We ran r2SCAN meta-GGA on BaVO3Cl (Pnma, orthorhombic) (at 600 K) and found that its cubic anharmonicity of the forces at classical thermal amplitudes as a percentage of the harmonic term is 22, its percent of heat-carrying phonon scattering due to four-phonon processes is 18 and its tunnelling contribution as a percentage of thermal conductivity is 25.
When NaNbO2 (P6_3/mmc, hexagonal) is calculated with DD-RSH-CAM with spin-orbit coupling, the calculated band gap is 2.48 eV.
We ran r2SCAN meta-GGA on SrPt3Ge (I4mm, tetragonal) and found that its ε1 at 633 nm is -2.2 and its imaginary part of the dielectric constant at a wavelength of 633 nm is 23.
We ran HSE06 hybrid DFT on BaSr3Sn2 (Pmc21) and found that its calculated band gap is 0.59 eV.
We ran r²SCAN+rVV10 with HSE06 band edges on the trigonal Te(10-10)/cubic La2Hf2O7(110) interface and found that its hole barrier from Te into La2Hf2O7 is 2.04 eV and its electron barrier from La2Hf2O7 into Te is -3.46 eV.
We ran EV93 on the (11-20) V2IrC surface (R3m, rhombohedral) (8.5 Å film) and found that its electron work function is 3.63 eV.
We ran r²SCAN+rVV10 on montroydite (HgO) (Pnma, orthorhombic) and found that its calculated band gap is 1.50 eV. Experimentally, it has a band gap of 1.9 eV (montroydite).
When La3AgN (Pnma, orthorhombic) is calculated with r²SCAN+rVV10, the plasma energy ħω_p is 2.32 eV, the √⟨v_F²⟩ is 2.96 ×10⁵ m/s, the electrical resistivity times electron MFP is 29.6 ×10⁻¹⁶ Ω m², the minimum plasma frequency is 1.77 eV, the highest plasma frequency ωp in any direction is 2.76 eV and the product of bulk resistivity and mean free path (ρ0λ) along the optimal axis is 22.5 ×10⁻¹⁶ Ω m².
We ran r2SCAN meta-GGA on Ti2Co2PdAl5 (P4/mbm) (remark: metallic, and in good metals electrons carry most of the heat) and found that its Pugh's ductility index (B/G) is 2.53, its vl is 6.55 km/s, its S-wave velocity VS is 3.33 km/s, its mean acoustic wave velocity is 3.73 km/s, its ΘD is 459 K and its amorphous limit of the lattice thermal conductivity is 1.3 W/m-K.
When BaRu2C2 (Fddd, orthorhombic) is calculated with r2SCAN meta-GGA, the ε1 at 633 nm is 12 and the imaginary part of the dielectric constant at a wavelength of 633 nm is 16.
We ran r²SCAN+rVV10 on C9H25IN3NaO (C2/m, monoclinic) and found that its magnitude of the O quadrupole coupling constant is 8.44 MHz, its frequency of the uppermost O NQR line is 2.30 MHz, its I-site Vzz is -6.03 ×10²¹ V/m², its EFG asymmetry (I) is 0.25, its magnitude of the I quadrupole coupling constant is 100 MHz and its frequency of the uppermost I NQR line is 29.7 MHz.
When InGa2Te2Se (Cm, monoclinic) (-1.5% biaxial strain in the (001) plane) is calculated with r²SCAN+D3(BJ), the strain-induced change in total energy is 2.313 meV per atom and the mean in-plane stress (negative in compression) is -0.800 GPa.
We ran r²SCAN+U on Cs2RbMnF6 (I4/m, tetragonal) and found that its cell volume per atom is 19.6 Å³/atom.
When Fe3Co4Sn (P4/mmm, tetragonal) is calculated with r2SCAN meta-GGA, the shear modulus μ is 101 GPa and the Young's modulus is 255 GPa.
When YGaGe (Cc, monoclinic) is calculated with r2SCAN meta-GGA, the cell volume per atom is 20.7 Å³/atom.
When BaScGe (P4/nmm, tetragonal) is calculated with r2SCAN meta-GGA, the Bader partial charge averaged over Ba sites is 0.99 e, the Bader partial charge averaged over Sc sites is 1.38 e and the Bader partial charge averaged over Ge sites is -2.37 e.